Calculated properties

formula  symmetry  theory  U 6d orbital occupancy per atom  mean energy of the filled uranium 6d states measured from the Fermi level [eV]  U 5f orbital occupancy per atom  mean energy of the filled uranium 5f states measured from the Fermi level [eV]  Pd 4d orbital occupancy per atom  mean energy of the filled palladium 4d states measured from the Fermi level [eV]
UPdPt6  P4/mmm  r2SCAN  3.2  -4.28  2.8  -1.78  9.3  -2.36